First-principles data

r²SCAN-L run on MgSi4Y2Zn3 (space group Fmmm) (remark: doubtful: the cell and its end members may not have kept one structure) finished: alloy formation enthalpy from the P4/mmm parent compounds Mg2YSi2 and Zn2YSi2 = -0.615 meV atom⁻¹